{"compound": "La2NiCoO6", "space_group": "P21/c, #14", "system": "transition: Curie", "method": "r2SCAN+U linear response, Monte Carlo", "Curie point from linear-response theory [K]": 416}